Computed values

Formula; Space group; System; Theory; E_vac − E_VBM [eV]
ZnInON; Pca21, No. 29; (010) slab; r²SCAN+rVV10; 5.76
Y3MoO7; C2221, No. 20; (001) slab, terminated by 2 O over YMo, from the bulk band edges; r²SCAN+U; 4.89